Calculated properties

| formula | space group | functional | result |
|---|---|---|---|
| Ga2MgSr | Fm-3m, No. 225 | LDA | conventional cell volume (16 atoms) 350.3 Å³; volume per atom 21.90 Å³ |
| Hg3SeTe2 | P3m1 | OFR2 | cell volume V (Z = 1) 196.8 Å³ |